Simulation summary

## 4H-BaMnO$_{3}$
r2SCAN+U results
distance to the next valence band of its spin: 0.12 eV

## MnFe(PO$_{4}$)$_{2}$ in #11
r2SCAN+U results
distance to the next valence band of its spin: 0.01 eV

## Tl$_{2}$AgUBr$_{8}$ in #10
r2SCAN+U results
distance to the next valence band of its spin: 0.07 eV

## Li$_{4}$FeAlO$_{6}$ in #5
r2SCAN+U results
distance to the next valence band of its spin: 0.00 eV

## AgTiF6 in C2/m
r2SCAN+rVV10 results
distance to the next valence band of its spin: 0.15 eV

## V$_{4}$O$_{7}$F$_{5}$ in #1
r2SCAN+U results
distance to the next valence band of its spin: 1.10 eV

## CaTi2O4-type MgCr$_{2}$O$_{4}$
r2SCAN+U results
distance to the next valence band of its spin: 0.00 eV

## Pb2CoTeO6 in P-1
r2SCAN+U results
distance to the next valence band of its spin: 0.01 eV

## AcCrAsO$_{6}$ in #5
r2SCAN+U results
distance to the next valence band of its spin: 0.05 eV

## V$_{4}$O$_{5}$F$_{7}$ in #1
r2SCAN+U results
distance to the next valence band of its spin: 0.06 eV

## PaTiI6 in P-31m
r2SCAN+U+rVV10 results
distance to the next valence band of its spin: 0.47 eV

## Na$_{2}$MnSe$_{2}$ in #72
r2SCAN+rVV10 results
distance to the next valence band of its spin: 0.12 eV

## Tl$_{2}$TcBr$_{2}$Cl$_{4}$ in #139
r2SCAN+rVV10 results
distance to the next valence band of its spin: 0.00 eV

## LiTl$_{2}$VBr$_{6}$ in #2
r2SCAN+U+rVV10 results
distance to the next valence band of its spin: 0.02 eV

## Ba$_{2}$CuZnO$_{4}$ in #123
r2SCAN results
distance to the next valence band of its spin: 1.18 eV

## KIr(PO$_{4}$)$_{2}$ in #12
r2SCAN results
distance to the next valence band of its spin: 0.10 eV